Simulation summary

We ran r2SCAN meta-GGA on Re5WB2 (No. 38) and found that its bulk modulus B0 is 387 GPa.